Calculated properties

At the r2SCAN meta-GGA level, NaIrGe4 (I4/mcm, #140) shows a cell volume V of 487.2 Å³ and a number of formula units Z of 4.

At the r2SCAN meta-GGA level, Ni3PdGa8 (Pm-3m, #221) shows a cell volume V of 185.2 Å³, a number of atoms in the cell of 12 and a volume per atom of 15.43 Å³.

At the PET-OMat-S (machine-learned potential) level, CsPtGe3 (I4mm) shows a unit-cell volume of 237.5 Å³ and a number of formula units Z of 2.

According to r²SCAN+U, K5Ni2F11 (P4mm, #99) has a volume of the conventional unit cell of 286.9 Å³ and a number of atoms in the cell of 18.

According to DFT (PBE), Cr6IrSi (Pm-3) has a unit-cell volume of 96.40 Å³ and a number of atoms in the cell of 8.

According to r2SCAN meta-GGA, LiSc2SbO6 (R3, #146) has a cell volume V (hexagonal axes) of 346.8 Å³ and a number of atoms in the cell of 30.

According to PET-OMat-S (machine-learned potential), FeGe2 (Fmmm, #69) has a unit cell volume (Z = 8) of 349.4 Å³.

At the r²SCAN+rVV10 level, Cs3Pb2Cl7 (I4/mmm, #139) shows a volume of the conventional unit cell (24 atoms) of 888.2 Å³.